r2SCAN, harmonic, at constant volume gives Co3NiSi8 (space group Pm-3m) a r²SCAN-calculated harmonic lattice heat capacity Cv at 298 K of 251 J/(mol K).
r2SCAN, harmonic, at constant volume gives calcium-ferrite-type CaGa2O4 (space group Pnma) a r²SCAN-calculated harmonic lattice heat capacity Cv at 298 K of 134.4 J/(mol K).